Simulation summary

With r2SCAN meta-GGA, we obtain for WC-type tantalum(III) nitride an absorption of a small sphere in water (400 to 700 nm) of 5.5 μm²/μm³ and an absorption of a small sphere in water (700 to 1350 nm) of 1.8 μm²/μm³.

Calculations on Rb2U3O8(TeO3)2 (space group P-1) with HSE06 hybrid DFT yield a computed band gap of 3.9 eV.

With HSE06 hybrid DFT, we obtain for Cs$_2$PtNpO$_6$ (space group #139) a computed band gap of 1.6 eV.

With r2SCAN meta-GGA, we obtain for RhPdBi (space group #129) a states at the Fermi level per eV per atom of its element (Rh 4d) of 0.31, a states at the Fermi level per eV per atom of its element (Pd 4d) of 0.21, a states at the Fermi level per eV per atom of its element (Bi 6s) of 0.033 and a states at the Fermi level per eV per atom of its element (Bi 6p) of 0.20.

Calculations on Ca$_2$Ag$_3$In$_2$ (space group #12) with r2SCAN meta-GGA yield a mean Bader basin volume (Ca) of 15.5 Å³, a mean Bader basin volume (Ag) of 25.9 Å³ and a mean Bader basin volume (In) of 29.9 Å³.

With r2SCAN+rVV10 with HSE06 band edges, we obtain for Pt vacancy in PtP2S6 (space group C2) (remark: further charges may be stable) a zero phonon line (hole capture at charge -2) of 1.26 eV, a relaxation energy (hole capture at charge -2) of 0.09 eV, an emission peak if radiative (hole capture at charge -2) of 1.17 eV and an emission width at 300 K (hole capture at charge -2) of 0.16 eV.

Calculations on P$_2$OS$_2$ (space group #12) with DD-PBE0 yield a computed band gap of 1.9 eV.

Calculations on tetragonal rubidium hexabromotellurate(IV) with r2SCAN+rVV10 yield an energy above hull of 0.0 meV/atom, a cohesive energy of 2.64 eV/atom, a density of 4.21 g/cm³ and a formation energy with spin-orbit coupling of -1.180 eV/atom.

In experiments on AgCl (Fm-3m), the shear modulus is 8.1 GPa (rocksalt), the Young's modulus is 20 GPa, the Poisson's ratio is 0.41 (cerargyrite), the C11 is 60 GPa (single crystal, 298 K) and the C12 is 36.2 GPa (NaCl type, single crystal, 298 K). Calculations on rock-salt silver monochloride (space group #225) with r2SCAN+D3 yield an isotropic shear modulus of 8.60 GPa, an isotropic Young's modulus of 24.5 GPa, an isotropic Poisson's ratio of 0.425, an elastic constant C11 of 78.6 GPa, an elastic constant C12 of 41.9 GPa and an elastic constant C13 of 41.9 GPa.

Calculations on BeCdHgTe3 (space group P3m1) with HSE06 hybrid DFT yield a mean electron mass of 0.10 electron masses.

Calculations on TaNi (space group #221) (using the TaCu cell parameters) with r2SCAN meta-GGA (remark: doubtful) yield a mean Fermi velocity of 3.622 10⁵ m/s.

Calculations on Na$_2$In$_2$TeS$_6$ (space group #12) with r2SCAN meta-GGA yield a distance to the next valence band of 0.56 eV.